compound  symmetry  system  functional  result  measured
InSe grown at 600 °C (anion share 0) with Cd at a doping level of 10^17.5 cm⁻³  -  -  HSE06 defect energies in mass action  log10 of the holes per cm³ 1.253; log10 of the compensating charge per cm³ 17.74  -
Na4Al3Si3O12Cl  P-43n  -  HSE06  theoretical band gap 6.5 eV  -
orthorhombic Ca3Al2Ge2  Immm  -  r2SCAN  energy of formation -0.6 eV/atom  -
tetragonal ThOS  P4/nmm  -  r2SCAN  mean surface energy of the equilibrium shape 0.89 J/m²; share of the equilibrium shape on its main form of face 41 %; flatness of the equilibrium shape 1.82; elongation of the equilibrium shape 1; sphericity of the equilibrium shape 0.88; formation energy of a 5 nm particle -3.222 eV per atom  -
wurtzite ZnO  -  +2.25% biaxial strain in the (0001) plane  PBEsol  lowest optical phonon at the zone centre (negative if imaginary) 93.44 cm⁻¹; mean lattice thermal conductivity at 300 K 43.87 W/(m K); lattice thermal conductivity across the c axis at 300 K 43.56 W/(m K); lattice thermal conductivity along the c axis at 300 K 44.51 W/(m K); mean lattice thermal conductivity at 300 K with a single isotope of each element 47.73 W/(m K)  unstrained ZnO (P63mc): thermal conductivity = 60 W/(m K) (ceramic, 298 K, 0.5% porosity), thermal conductivity = 54 W/(m K) (single crystal, along c, 300 K); unstrained ZnO (wurtzite, P63mc): thermal conductivity = 60 W/(m K) (in the basal plane)
Li5ReO6  C2/m  -  r2SCAN  mean mass of the heavier carrier 2.81 mₑ; ratio of the heavier carrier's mean mass to the lighter one's 1.45  -
rhombohedral GaAlN2  R-3m  -1% biaxial strain in the (11-20) plane  PBEsol  lattice constant c 14.20 Å; density 5.936 g/cm³; mean distance to the nearest neighbour 2.035 Å; shortest distance from N to its first shell of neighbours 2.020 Å; longest distance from N to its first shell of neighbours 2.091 Å; strain normal to the (11-20) plane 0.396 %  -
orthorhombic BaBi2  Cmcm  -  r2SCAN+rVV10  density 8.37 g/cm³; energy above competing phases 31 meV/atom; cohesive energy 3.23 eV/atom; states at Fermi level 0.24 per eV per atom  -
Li2MnTiO4  I-4m2  -  r2SCAN+U  net moment 0.0 μB/atom  -
cubic Ti6IrPb  Pm-3  -  r2SCAN  density 8.46 g/cm³; energy above competing phases 24 meV/atom; cohesive energy 5.11 eV/atom; states at Fermi level 0.84 per eV per atom  -
hexagonal Sr3Sb2O3  P63  -  HSE06  theoretical band gap 2.3 eV  -
orthorhombic Co2TeSe  Pmmn  double counting: fixed, kelvin: 600  PBEsol+DMFT at 600 K with a fixed double counting, paramagnetic  paramagnet's gap by DMFT 0.0 eV; mass enhancement by DMFT 2.4; electronic heat capacity coefficient γ by DMFT, per formula unit 21.3 mJ/(mol K²); paramagnet's largest lasting local moment along one axis by DMFT 0.7 μB; largest instantaneous local moment along one axis by DMFT 1.54 μB  -